Task: estimate the r2SCAN with HSE06 band edges result for Cr3Ge on O-terminated diamond(111) (remark: this method failed its lab check).
Answer: electron barrier 2.71 eV and hole barrier 2.59 eV

Task: estimate the r2SCAN + SOC result for p-type carriers in BaAg2SnSe2S2 (C2) (remark: The undoped crystal's own electrons and holes change the coefficient by 10 μV/K or more up to 10¹⁸ per cm³ at 900 K, and the second set's often at heavier doping and lower temperature too. Those values hang on the gap, and on giving electrons and holes the same relaxation time. r2SCAN usually makes a gap too narrow. HSE06 gives these bands a gap of 1.14 eV).
Answer: Seebeck coefficient at 600 K (doping 1e+18 per cm³) 480 μV/K, Seebeck coefficient at 600 K (doping 1e+19 per cm³) 290 μV/K and Seebeck coefficient at 600 K (doping 1e+20 per cm³) 119 μV/K